First-principles data

When substitutional Sn on the Sb site (Sn_Sb) in Ba5Sb4 in Cmce (site (0, 0.11, 0.61), multiplicity 8, Wyckoff letter f) is calculated with HSE06 (remark: further charges may be stable), the transition level above valence band (0/-1) is 0.11 eV and the transition level below conduction band (0/-1) is 0.62 eV.

We ran HSE06 on a N vacancy (V_N) in Th3P4-type trizirconium tetranitride (remark: further charges may be stable) and found that its transition level above valence band (+3/+2) is 0.65 eV, its transition level below conduction band (+3/+2) is 0.92 eV, its transition level above valence band (+2/+1) is 0.88 eV, its transition level below conduction band (+2/+1) is 0.68 eV, its transition level above valence band (+1/0) is 1.56 eV and its transition level below conduction band (+1/0) is 0.00 eV.